According to r2SCAN, Ga2Al3NAs4 [R3m] has a cell volume (hexagonal axes) of 604.5 Å³ and a number of atoms in the cell of 30. According to r²SCAN+U, MnMgO$_2$ [C2/c] has a cell volume (32 atoms) of 325.1 Å³ and a volume per atom of 10.16 Å³. According to PBE, RuCo$_3$GeSi$_3$ [R3] has a cell volume (hexagonal axes, Z = 3) of 286.5 Å³. At the HSE06+D3 level, IrGe [Pnma] shows a cell volume of 117.8 Å³ and a number of formula units Z of 4. According to r2SCAN, TlHfO(AsO4) [Pna21] has a cell volume of 1057 Å³ and a number of atoms in the cell of 64. According to LDA, AlGaAs2 [P-3m1] has a cell volume of 177.2 Å³ and a number of formula units Z of 2. According to PBEsol, ZrPd [P4/nmm] has a cell volume of 72.40 Å³, a number of formula units Z of 2 and a volume per atom of 18.10 Å³. At the rev-vdW-DF2 level, ZnCdOF$_2$ [C2] shows a cell volume of 264.0 Å³ and a number of formula units Z of 4. At the PW91 level, NiZrHfP [P2$_1$/m] shows a cell volume (Z = 2) of 132.6 Å³. At the PBE level, full-Heusler Co$_2$MnGe shows a cell volume (16 atoms) of 188.6 Å³ and a volume per atom of 11.79 Å³. According to RPBE, BiVO$_8$Se$_2$ [P2$_1$/c] (remark: it relaxed far from the starting structure) has a cell volume (96 atoms) of 2018 Å³. At the r²SCAN+D3(BJ) level, In$_4$PAs$_3$ [Pmm2] shows a cell volume (8 atoms) of 219.1 Å³. According to r²SCAN+D3(BJ), TaS$_3$ [P2$_1$/m] has a cell volume (Z = 2) of 143.5 Å³. At the r2SCAN level, La$_2$BaO$_2$ [I4/mmm] shows a cell volume (Z = 2) of 347.3 Å³ and a volume per atom of 34.73 Å³. According to PET-MAD-S 1.6 (machine-learned potential), GaAgB$_4$C$_4$ [P2/m] has a cell volume of 102.4 Å³ and a number of formula units Z of 1. At the r2SCAN level, Cs3MnH5 [I4/mcm] shows a cell volume of 872.3 Å³, a number of formula units Z of 4 and a volume per atom of 24.23 Å³. At the PET-OMat-S (machine-learned potential) level, ZnRuY$_2$C [P4/mmm] shows a cell volume (Z = 1) of 95.56 Å³ and a volume per atom of 19.11 Å³. According to SevenNet-0 (machine-learned potential), InPt$_3$ [I4/mmm] (remark: doubtful: it relaxed to a cell whose proportions differ from the given one's by over 8%) has a cell volume (Z = 2) of 134.3 Å³. According to r2SCAN, Os$_2$SrGe$_2$ [I4/mmm] has a cell volume of 190.9 Å³ and a number of formula units Z of 2. At the PBEsol level, GaB$_3$AsBi$_3$ [Cm] shows a cell volume (16 atoms) of 331.8 Å³ and a volume per atom of 20.74 Å³. At the PBEsol level, Al$_4$Ru$_3$ [R$\bar{3}$m] shows a cell volume (hexagonal axes) of 307.2 Å³ and a number of formula units Z of 3. At the MACE-MPA-0+D3(BJ) (machine-learned potential) level, beta-Ga$_2$O$_3$ shows a cell volume of 214.4 Å³ and a number of atoms in the cell of 20. According to MACE-MPA-0 (machine-learned potential), NdSb$_2$O$_4$Cl [P4/mmm] has a cell volume (8 atoms) of 132.0 Å³. According to r2SCAN, AlIr$_3$WMo$_2$Ge$_2$ [Pm] has a cell volume (9 atoms) of 134.5 Å³.